At the r²SCAN level, CeNi2Ge2 (P4/nmm) (no spin) shows a ΔHf of -0.69 eV atom⁻¹.

At the HSE level, LiLuO2 (I41/amd) shows a computed Eg (direct) of 5.90 eV.

At the GGA-PBEsol level, CaF2-type cobalt disilicide (uniaxially strained by +2% along [110], zero transverse strain) shows an average nearest-neighbor distance of 2.308 Å, a minimum first-shell distance around Si of 2.308 Å and a distance from Si to its farthest first-shell neighbor of 2.323 Å.

At the r2SCAN+rVV10, for the best-conducting or the mean polarisation level, BaPdBi2 (Cmcm) shows a lowest plasmon energy for the electric field along the most conductive direction or averaged over directions of 10.55 eV.